Simulation summary

Crystal	Symmetry	Theory	Result
tetragonal Al$_{4}$CON$_{2}$	No. 121	r2SCAN	average on-site IFC (Al) 319 N/m; average on-site IFC (C) 400 N/m; average on-site IFC (O) 200 N/m; average on-site IFC (N) 329 N/m
orthorhombic Sc$_{3}$AsSe$_{2}$	No. 71	r2SCAN	average on-site IFC (Sc) 92 N/m; average on-site IFC (As) 164 N/m; average on-site IFC (Se) 119 N/m
triclinic Cd(C$_{2}$H$_{6}$OS)$_{2}$(SCN)$_{2}$	No. 2	r2SCAN+rVV10	average on-site IFC (N) 607 N/m; average on-site IFC (H) 223 N/m; average on-site IFC (Cd) 110 N/m; average on-site IFC (C) 764 N/m; average on-site IFC (O) 273 N/m; average on-site IFC (S) 385 N/m
6H-perovskite Ba3DyRu2O9	-	r2SCAN	average on-site IFC (Ba) 76 N/m; average on-site IFC (Dy) 265 N/m; average on-site IFC (Ru) 562 N/m; average on-site IFC (O) 170 N/m
MnPt3Se8	R-3m	r2SCAN+rVV10	average on-site IFC (Mn) 169 N/m; average on-site IFC (Pt) 293 N/m; average on-site IFC (Se) 142 N/m
monoclinic Ge$_{3}$F$_{8}$	No. 14	r2SCAN+rVV10	average on-site IFC (Ge) 294 N/m; average on-site IFC (F) 134 N/m
Cs2NaAgF6	Fm-3m	r2SCAN	average on-site IFC (Cs) 46 N/m; average on-site IFC (Na) 45 N/m; average on-site IFC (Ag) 349 N/m; average on-site IFC (F) 75 N/m
Li2B6O9F2	Cc	r2SCAN	average on-site IFC (Li) 51 N/m; average on-site IFC (B) 648 N/m; average on-site IFC (O) 472 N/m; average on-site IFC (F) 213 N/m
rhombohedral CrVO$_{3}$	No. 148	r2SCAN+U	average on-site IFC (Cr) 345 N/m; average on-site IFC (V) 303 N/m; average on-site IFC (O) 226 N/m
monoclinic Ni$_{3}$Te$_{2}$	No. 11	r2SCAN	average on-site IFC (Ni) 94 N/m; average on-site IFC (Te) 139 N/m
tetragonal dicalcium manganate	No. 142	r2SCAN+U	average on-site IFC (Ca) 125 N/m; average on-site IFC (Mn) 468 N/m; average on-site IFC (O) 195 N/m
trigonal chromium(III) selenide	No. 163	r2SCAN	average on-site IFC (Cr) 149 N/m; average on-site IFC (Se) 123 N/m
rhombohedral TiP$_{2}$Se$_{6}$	No. 146	r2SCAN+rVV10	average on-site IFC (Ti) 167 N/m; average on-site IFC (P) 293 N/m; average on-site IFC (Se) 121 N/m
hexagonal SrPdAs	No. 194	r2SCAN	average on-site IFC (Sr) 58 N/m; average on-site IFC (Pd) 96 N/m; average on-site IFC (As) 111 N/m
monoclinic Ba$_{2}$Zn$_{2}$As$_{2}$O	No. 12	r2SCAN	average on-site IFC (Ba) 67 N/m; average on-site IFC (Zn) 92 N/m; average on-site IFC (As) 105 N/m; average on-site IFC (O) 80 N/m
tetragonal Y$_{2}$Cu$_{2}$O$_{2}$TeS	No. 99	r2SCAN	average on-site IFC (Y) 192 N/m; average on-site IFC (Cu) 41 N/m; average on-site IFC (O) 184 N/m; average on-site IFC (Te) 99 N/m; average on-site IFC (S) 105 N/m
zinc-blende manganese telluride	-	r2SCAN+rVV10	average on-site IFC (Mn) 91 N/m; average on-site IFC (Te) 104 N/m
tetragonal Sr$_{4}$CaO$_{5}$	No. 87	r2SCAN	average on-site IFC (Sr) 131 N/m; average on-site IFC (Ca) 111 N/m; average on-site IFC (O) 95 N/m
rhombohedral CaMn(BO$_{3}$)$_{2}$	No. 148	r2SCAN+U	average on-site IFC (Ca) 120 N/m; average on-site IFC (Mn) 482 N/m; average on-site IFC (B) 595 N/m; average on-site IFC (O) 341 N/m
monoclinic Y$_{2}$NiRhO$_{6}$	No. 14	r2SCAN+U	average on-site IFC (Y) 190 N/m; average on-site IFC (Ni) 209 N/m; average on-site IFC (Rh) 529 N/m; average on-site IFC (O) 183 N/m
orthorhombic Sr$_{3}$FeN$_{3}$	No. 63	r2SCAN	average on-site IFC (Sr) 105 N/m; average on-site IFC (Fe) 328 N/m; average on-site IFC (N) 147 N/m
cubic AgZnMn$_{4}$Se$_{8}$	No. 216	r2SCAN	average on-site IFC (Ag) 75 N/m; average on-site IFC (Zn) 75 N/m; average on-site IFC (Mn) 115 N/m; average on-site IFC (Se) 96 N/m
monoclinic Ba$_{2}$Hf$_{3}$S$_{8}$	No. 12	r2SCAN+rVV10	average on-site IFC (Ba) 80 N/m; average on-site IFC (Hf) 181 N/m; average on-site IFC (S) 120 N/m
orthorhombic ScTaP	No. 62	r2SCAN	average on-site IFC (Sc) 142 N/m; average on-site IFC (Ta) 284 N/m; average on-site IFC (P) 181 N/m